Calculated properties

We ran r²SCAN on Y₂NiAl₈ [P4/mmm] and found that its elastic constant C11 is 198 GPa, its elastic constant C12 is 33.2 GPa, its elastic constant C13 is 39.2 GPa, its elastic constant C33 is 199 GPa, its elastic constant C44 is 65.3 GPa and its elastic constant C66 is 72.0 GPa.

When Hf₄ZnGaN₂ [P6̄m2] is calculated with r²SCAN, the elastic constant C11 is 307 GPa, the elastic constant C12 is 83.2 GPa, the elastic constant C13 is 107 GPa, the elastic constant C33 is 258 GPa and the elastic constant C44 is 113 GPa.

We ran r2SCAN+rVV10 on C₁₈H₄₈Ge₄Si [R3] and found that its elastic constant C15 is 0.6 GPa.

When RbAu₃Ga₂ [Pnma] is calculated with r²SCAN, the elastic constant C44 is 23.6 GPa, the elastic constant C55 is 20.9 GPa and the elastic constant C66 is 26.8 GPa.

When C8H34Al2N6O16P4 [P-1] is calculated with r2SCAN+rVV10, the elastic constant C11 is 41.5 GPa, the elastic constant C12 is 28.3 GPa, the elastic constant C13 is 30.9 GPa, the elastic constant C22 is 80.1 GPa, the elastic constant C23 is 34.9 GPa and the elastic constant C33 is 45.3 GPa.

We ran r2SCAN+U on W₂O₂(PO₄)(P₂O₇) [P1̄] and found that its elastic constant C24 is 18.4 GPa, its elastic constant C25 is 6.4 GPa, its elastic constant C26 is 3.6 GPa, its elastic constant C34 is 15.1 GPa, its elastic constant C35 is 2.7 GPa and its elastic constant C36 is -0.2 GPa.

We ran r2SCAN+rVV10 on C2H10Br2N4OS2 [P2/c] and found that its elastic constant C11 is 44.7 GPa, its elastic constant C12 is 12.4 GPa, its elastic constant C13 is 11.6 GPa, its elastic constant C22 is 14.7 GPa, its elastic constant C23 is 12.3 GPa and its elastic constant C33 is 17.8 GPa.

We ran r²SCAN on TiTa₂Ru₃ [P4/mmm] and found that its elastic constant C11 is 406 GPa, its elastic constant C12 is 158 GPa, its elastic constant C13 is 205 GPa, its elastic constant C33 is 337 GPa, its elastic constant C44 is 88.0 GPa and its elastic constant C66 is 88.2 GPa.

When CaCuGa [C2/m] is calculated with r²SCAN, the elastic constant C44 is 29.4 GPa, the elastic constant C55 is 29.2 GPa, the elastic constant C66 is 33.2 GPa, the elastic constant C15 is -2.5 GPa, the elastic constant C25 is 12.4 GPa and the elastic constant C35 is -10.2 GPa.

When Nb₂W₃Mo₃ [Immm] is calculated with r²SCAN, the elastic constant C44 is 102 GPa, the elastic constant C55 is 98.9 GPa and the elastic constant C66 is 150 GPa.

We ran r²SCAN on Mg₈IrCu₂ [C2/m] and found that its elastic constant C44 is 36.8 GPa, its elastic constant C55 is 15.7 GPa, its elastic constant C66 is 36.2 GPa, its elastic constant C15 is -7.7 GPa, its elastic constant C25 is -2.6 GPa and its elastic constant C35 is 7.9 GPa.

When Pd₆BP [R3̄] is calculated with r²SCAN, the elastic constant C11 is 210 GPa, the elastic constant C12 is 154 GPa, the elastic constant C13 is 138 GPa, the elastic constant C33 is 182 GPa, the elastic constant C44 is 53.6 GPa and the elastic constant C14 is -13.0 GPa.